Computed values

Crystal, Space group, Case, Functional, Remark, Result, measured
BaF12Ir2, "P-1, triclinic", -, r2SCAN+rVV10, -, "electron DOS effective mass 31 mₑ; 300 K effective density of conduction-band states NC 4.3e+21 cm⁻³; energy separation to the next conduction band of the same spin 0.02 eV; effective hole mass 26 mₑ; effective hole mass in the layer plane 17 mₑ; m*_DOS,h 19 mₑ", -
CoCs2I4, "Pnma, orthorhombic", -, r2SCAN+U+rVV10, without LO-TO splitting, maximum zone-center phonon frequency (no LO-TO splitting) 213 cm-1, -
BaAg(SeO4)2, P-1, -, r²SCAN, -, volume per atom 14.7 Å³ per atom, -
Ca2CoC, I-42d, -, r²SCAN, "With all its spins parallel, the crystal lies 90 meV per spin above this order in r2SCAN, which is far less than in the model. So its spins don't follow the model, and none of these values can be relied on", mean combined spin moment of each Co atom and the polarization it induces 0.81 Bohr magnetons, -
PdZn7, "Fm-3m, cubic", -, r²SCAN, -, volume per atom 14.0 Å³ per atom, -
Ba3BeN2O, P4/mmm, -, MACE-MPA-0 (machine-learned potential), -, lowest ω_opt(Γ) (< 0 if imaginary) 51.88 cm-1, -
CoFeGe2Mg2, "Ibam, orthorhombic", -, r²SCAN, -, Vzz at the Co nucleus 2.32 ×10²¹ V/m²; asymmetry parameter of the electric field gradient at Co 0.74; Co quadrupolar coupling magnitude 23.5 MHz; highest Co NQR frequency 4.75 MHz; Vzz at the Ge nucleus -2.41 ×10²¹ V/m²; asymmetry parameter of the electric field gradient at Ge 0.94, -
LaMnN2, Pmmn, -, r²SCAN, -, magnetisation μ0M 0.00 T; energy of the lowest non-ferromagnetic order relative to the ferromagnetic state -193 meV per magnetic atom, -
α-Bi2O11Ti4, -, -, HSE06, -, calculated band gap 3.60 eV, "optical gap = 3.24 eV (monoclinic, powder, UV-Vis diffuse reflectance)"
Ca2PtSi, "Amm2, orthorhombic", -, r²SCAN, -, density of states at the Fermi energy including spin-orbit interaction 0.52 per eV per atom; atomisation energy per atom including spin-orbit effects 4.33 eV atom⁻¹, -
BF8KMg2, "P2_1/m, monoclinic", -, r²SCAN, -, E_f -3.46 eV atom⁻¹, -
C2LaLu, "R-3m, rhombohedral", lattice fixed to that of LuLaO2, r²SCAN, -, average nearest-neighbour interatomic distance 2.414 Å; mean C-site bond distance (CN = 3) 2.351 Å, -
Cl4O2PuRb2, "C2/m, monoclinic", -, r2SCAN+rVV10 and HSE06, -, ε∞ 2.77; vibrational part of the static dielectric constant 2.64; index of refraction (n) 1.66; birefringence magnitude 0.109; sub-bandgap reflectance 0.062; electronic dipole polarizability 20.5 Å³ per formula unit, -
Hf3MgN4, "Pm-3m, cubic", "(210) slab, terminated by Hf2N2 over MgHfN2", r²SCAN, -, work function 2.35 eV, -
CaNb2Ru3, "P4/mmm, tetragonal", "iridium-on-ruthenium substitution (14-fold site), sublattice concentration 1/12", HSE06, -, electronic DOS in a window of about ±0.4 eV centered on the Fermi energy 0.512 states/eV per atom, -
BiCoO5Pa, "C2/c, monoclinic", -, r2SCAN+U, -, Vzz at the Bi nucleus 47.0 ×10²¹ V/m²; asymmetry parameter of the electric field gradient at Bi 0.51; Bi quadrupolar coupling magnitude 479 MHz; highest Bi NQR frequency 78.2 MHz; Vzz at the Co nucleus -5.44 ×10²¹ V/m²; asymmetry parameter of the electric field gradient at Co 0.69, -
SrBiMn2O6, I4mm, -, r2SCAN+U, -, O 2p PDOS per atom integrated over occupied states 5.1; normalized first moment of the occupied O 2p projected density of states about EF -3.48 eV, -
FeNi3, "I4/mmm, tetragonal", -, PBEsol, -, lowest ω_opt(Γ) (< 0 if imaginary) 214.0 cm-1, -
Ge2SnV, "Pmc2_1, orthorhombic", -, HISS, -, volume per atom 19.9 Å³ per atom, -
C2MoTa2V, "Pm, monoclinic", -, PBEsol, -, lowest ω_opt(Γ) (< 0 if imaginary) 135.1 cm-1; electron-phonon coupling parameter 0.297; 300 K electron mean free path 8.228 nm, -
YCu3Zn2, P6/mmm, -, r²SCAN, -, imaginary part of the interband dielectric function at 0.5 eV 107; imaginary part of the interband dielectric function at 0.75 eV 54; imaginary part of the interband dielectric function at 1 eV 33; imaginary part of the interband dielectric function at 1.25 eV 21; imaginary part of the interband dielectric function at 1.5 eV 13; imaginary part of the interband dielectric function at 2 eV 6.3, -
Th3Se2S, Immm, -, r²SCAN, -, E_f -1.82 eV atom⁻¹, -
CNTi2, "P4/mmm, tetragonal", dilute solid solution of tellurium, r²SCAN, it replaces N, heat of solution ΔH_sol at the solubility limit 6.93 eV; volume change 22.7 Å³ per solute atom, -
AsGa4N2P, "Pm, monoclinic", "zinc-on-gallium substitution (site 1 of 4), sublattice concentration 1/16", SevenNet-0 (machine-learned potential), -, energy of substitution 0.24 eV, -